Calculated properties

La2PtO4 (Cmce) was studied in r2SCAN, where its cell volume (Z = 4) equals 427.3 Å³.
Fe(OH)3 (ferric hydroxide) (R3c) was studied in r2SCAN+rVV10, where its unit cell volume (hexagonal axes) equals 322.1 Å³ and its number of atoms in the cell equals 42.
Cu (copper) (Fm-3m) was studied in BEEF-vdW, where its volume of the conventional unit cell equals 49.44 Å³ and its number of atoms in the cell equals 4.
Within PET-OMat-S (machine-learned potential), Ni5Co6Cu (P3m1) is found to have a conventional cell volume (12 atoms) of 130.3 Å³.
Within HSE06, IrCr2 (Fd-3m) is found to have a conventional cell volume of 287.2 Å³ and a number of formula units Z of 8.
UNi2Cs2S4 (C2/m) was studied in r2SCAN, where its conventional cell volume (Z = 2) equals 440.1 Å³.
MoWOF8 (Cm) was studied in r2SCAN+rVV10, where its unit cell volume (22 atoms) equals 327.6 Å³.
Within r2SCAN+rVV10, Fr2GeRnF6 (I4/mmm) is found to have a unit cell volume (Z = 2) of 458.4 Å³.
Al3Be6Ca2SrP9 (P6_3) was studied in r2SCAN, where its unit cell volume equals 742.6 Å³ and its number of atoms in the cell equals 42.
Within r2SCAN+rVV10, Mo2Au2CoTe5 (P2_1/m) is found to have a cell volume of 1847 Å³, a number of formula units Z of 8 and a volume per atom of 23.09 Å³.
Ru3ScC (Pm-3m) was studied in LAK, where its cell volume V (Z = 1) equals 69.28 Å³.
Within r2SCAN+rVV10, calcite CaCO3 (R-3c) is found to have a unit cell volume (hexagonal axes) of 363.0 Å³ and a number of atoms in the cell of 30.
Within mBEEF, Au3Ti2Mg (P4/mmm) is found to have a unit-cell volume of 100.8 Å³ and a number of formula units Z of 1.
Within MACE-MPA-0 (machine-learned potential), Al3InP3As (Pmm2) is found to have a unit cell volume of 181.6 Å³, a number of formula units Z of 1 and a volume per atom of 22.70 Å³.
WTiC2 (I4_1/amd) was studied in r2SCAN, where its volume of the unit cell equals 162.4 Å³ and its number of atoms in the cell equals 16.
Within r2SCAN, cubic potassium hexafluoromanganate(IV) is found to have a volume of the unit cell of 535.0 Å³ and a number of formula units Z of 4.
Within PET-OMat-S (machine-learned potential), CdHg6Se3Te4 (R3m) is found to have a unit-cell volume (hexagonal axes, 42 atoms) of 1437 Å³.
antiperovskite La3InN (Pm-3m) was studied in r2SCAN+rVV10, where its cell volume (5 atoms) equals 134.0 Å³.
Si7C (P-43m) was studied in GFN1-xTB (tight binding), where its volume of the conventional unit cell (Z = 1) equals 151.1 Å³ and its volume per atom equals 18.89 Å³.
Within PBEsol, VNbB2 (Pm) is found to have a volume of the conventional unit cell of 40.47 Å³ and a number of formula units Z of 1.
Within r2SCAN, VB (vanadium monoboride) (Pnma) is found to have a unit-cell volume of 71.92 Å³, a number of atoms in the cell of 8 and a volume per atom of 8.990 Å³.
VScCl2F4 (P1) was studied in r2SCANh, where its unit cell volume (Z = 1) equals 129.2 Å³.
Within PBE, Cd5Co2Zr4 (P2/m) is found to have a volume of the unit cell of 224.2 Å³ and a number of atoms in the cell of 11.
Within vdW-DF2, Ga6Sc2HfLa3 (Cmmm) is found to have a unit cell volume (24 atoms) of 582.4 Å³.
K2NpO4 (I4/mmm) was studied in r2SCAN+U, where its unit cell volume equals 243.9 Å³ and its number of atoms in the cell equals 14.
Within rev-vdW-DF2, In8Te2Se3S3 (Cm) is found to have a conventional cell volume (32 atoms) of 969.7 Å³.
Within r2SCAN, SnGe (P6_3mc) is found to have a cell volume V of 114.9 Å³, a number of formula units Z of 2 and a volume per atom of 28.73 Å³.
ordered CuBr0.75Cl0.25 (Pm-3m) was studied in PBEsol, where its cell volume equals 141.2 Å³ and its number of atoms in the cell equals 8.
Within PBEsol, epsilon-SnAg3 is found to have a conventional cell volume of 145.3 Å³ and a number of atoms in the cell of 8.
Within PBEsol, ordered Sr0.5Ca0.5O (R-3m) is found to have a conventional cell volume (hexagonal axes) of 181.7 Å³ and a number of atoms in the cell of 12.
FeMn3Th2 (C2) was studied in r2SCAN, where its unit cell volume equals 235.3 Å³ and its number of atoms in the cell equals 12.
Within PBEsol, PdBaTe (I4_1md) is found to have a unit cell volume of 339.8 Å³ and a number of formula units Z of 4.